Mg2TaN3 in C2/m
functional: PET-MAD-S 1.6+D3(BJ) (machine-learned potential)
θD from the mean sound velocity: 691.0 K

Ta6W5Al in Immm
functional: DFT (r2SCAN)
θD from the mean sound velocity: 309.5 K

Ga2GeSe in I-42d
functional: DFT (PBEsol)
θD from the mean sound velocity: 289.2 K

K2YTlI6 in R3
functional: DFT (PBEsol)
θD from the mean sound velocity: 86.98 K

CaPbCdO2I2 in Cm
functional: MACE-MPA-0+D3(BJ) (machine-learned potential)
θD from the mean sound velocity: 183.4 K